DFT results

When CdI2-type cobalt dibromide is calculated with r2SCAN+U+rVV10, the unit cell volume is 74.10 Å³, the number of formula units Z is 1 and the volume per atom is 24.70 Å³.
We ran r2SCAN on Au3Cd5 [#140] and found that its unit cell volume is 633.0 Å³ and its number of atoms in the cell is 32.